PtAg₂CuAl₄ (space group P3m1); GGA-PBEsol; near-Fermi-level density of states (DOS, window half-width ≈ 0.2 eV) 0.186 states/eV per atom
EuC₂ (space group I4/mmm), biaxially strained by +3% in the (001) plane, cell otherwise fixed; GGA-PBEsol (remark: doubtful: the average over energy may be far from the value at the Fermi level itself, and can even change the other way); near-Fermi-level density of states (DOS, window half-width ≈ 0.2 eV) 2.496 states/eV per atom; Fermi velocity averaged over the Fermi surface 0.583 10⁵ m/s; spin polarization near the Fermi level 95.16 %
CaIn2 (space group P63/mmc), +4.5% biaxial strain in the (11-20) plane, other dimensions held; r²SCAN; near-Fermi-level density of states (DOS, window half-width ≈ 0.2 eV) 0.157 states/eV per atom; strain energy 30.72 meV atom⁻¹; avg. in-plane stress (+ = tension) 3.636 GPa
(0 1 0)-oriented Ag₂GaS₃ surface (space group Cc), 17.9 Å thick layer; r²SCAN; near-Fermi-level density of states (DOS, window half-width ≈ 0.2 eV) 0.635 states/eV per atom